First-principles data

When ReScC2 [P63/mmc, #194] is calculated with BLYP, the volume of the unit cell (8 atoms) is 89.81 Å³.
We ran PBEsol on AlGa3N3Sb [Pm, #6] and found that its cell volume V (Z = 1) is 124.7 Å³ and its volume per atom is 15.59 Å³.
We ran r2SCAN on VKTeO5 [P21/c, #14] and found that its volume of the conventional unit cell (32 atoms) is 582.7 Å³.
We ran HSE06 on Ga3Al2P5 [Imm2] and found that its unit cell volume is 409.2 Å³, its number of atoms in the cell is 20 and its volume per atom is 20.46 Å³.
When SnPdTl2Se4 [I4/mcm, #140] is calculated with r2SCAN, the cell volume V is 895.4 Å³, the number of formula units Z is 4 and the volume per atom is 27.98 Å³.
We ran PBE+D3(BJ) on ZnMgO2 [I41/amd, #141] and found that its unit-cell volume is 154.0 Å³ and its number of atoms in the cell is 16.
We ran HISS on Zn4RuLu [F-43m, #216] and found that its cell volume is 361.6 Å³ and its number of atoms in the cell is 24.
When cristobalite-like boron phosphate is calculated with r2SCAN, the volume of the unit cell is 126.1 Å³ and the number of atoms in the cell is 12.
When AlFe6Si [P4/mmm, #123] is calculated with r2SCAN, the cell volume is 94.38 Å³, the number of atoms in the cell is 8 and the volume per atom is 11.80 Å³.
We ran r2SCAN on ZrHf3Y4As4 [C2/m, #12] and found that its unit-cell volume is 526.5 Å³ and its number of formula units Z is 2.
We ran r2SCAN on SnPb3Te4 [P4/mmm, #123] and found that its unit cell volume is 274.2 Å³ and its number of formula units Z is 1.
When VSiGe [P3212, #153] is calculated with PBEsol, the volume of the unit cell (Z = 3) is 119.8 Å³.
We ran PBEsol on Mg2ScPb [P4/mmm] and found that its volume of the unit cell (Z = 1) is 88.44 Å³ and its volume per atom is 22.11 Å³.
When PdMn4Ti5 [P4/mmm, #123] is calculated with r2SCAN, the cell volume V is 138.7 Å³ and the number of formula units Z is 1.
We ran PBEsol on In3ScS6 [R3, #146] and found that its cell volume V (hexagonal axes, Z = 3) is 649.8 Å³.
We ran SCAN on MgCdZn2 [I4/mmm] and found that its volume of the unit cell is 137.3 Å³, its number of formula units Z is 2 and its volume per atom is 17.16 Å³.
When SnVS2Se2 [P-6m2] is calculated with rVV10, the volume of the unit cell is 131.9 Å³ and the number of atoms in the cell is 6.
When scheelite-type neodymium arsenate is calculated with PBEsol, the unit cell volume (Z = 4) is 297.6 Å³ and the volume per atom is 12.40 Å³.
When Sr2GeO4 (strontium orthogermanate) [I4/mmm, #139] is calculated with HSE06, the unit cell volume (14 atoms) is 181.0 Å³ and the volume per atom is 12.93 Å³.
When NpAcO4 [C2/m, #12] is calculated with r2SCAN, the cell volume (Z = 2) is 176.4 Å³ and the volume per atom is 14.70 Å³.
We ran PBEsol on Ga3AsSb2 [I-4m2, #119] and found that its cell volume is 318.6 Å³, its number of atoms in the cell is 12 and its volume per atom is 26.55 Å³.
We ran r2SCAN on ZnGa2SiO6 [Cmcm] and found that its unit cell volume (Z = 8) is 809.6 Å³.
When ilmenite-type zinc metastannate is calculated with SevenNet-l3i5 (machine-learned potential), the volume of the conventional unit cell (hexagonal axes) is 357.8 Å³ and the number of atoms in the cell is 30.
When GaRhMn [Pnma, #62] is calculated with SevenNet-l3i5 (machine-learned potential) (remark: not the ground state), the unit-cell volume (12 atoms) is 169.4 Å³.
When B2 RuSc is calculated with RPBE, the cell volume (Z = 1) is 33.96 Å³ and the volume per atom is 16.98 Å³.
We ran PBEsol on MgGa [C2/m] and found that its unit cell volume (8 atoms) is 151.2 Å³ and its volume per atom is 18.90 Å³.
We ran PBE on Al4P3N [P-43m, #215] and found that its unit cell volume is 141.7 Å³ and its number of atoms in the cell is 8.
We ran PBE+U on Ga2GdCa4As6 [Pbam, #55] and found that its unit cell volume (26 atoms) is 636.2 Å³ and its volume per atom is 24.47 Å³.
When TlTe (thallium monotelluride) [I4/mcm, #140] is calculated with r2SCAN, the volume of the unit cell (32 atoms) is 1079 Å³.
We ran PBEsol on MgKSb [P4/nmm, #129] and found that its cell volume (6 atoms) is 187.8 Å³.
We ran PET-OMat-S (machine-learned potential) on Zn7Hg2S3Te6 [Cm] and found that its unit cell volume is 1001 Å³ and its number of formula units Z is 2.
When TiHgK2O4 [Pnma, #62] is calculated with HSE06+D3, the cell volume V is 526.1 Å³ and the number of atoms in the cell is 32.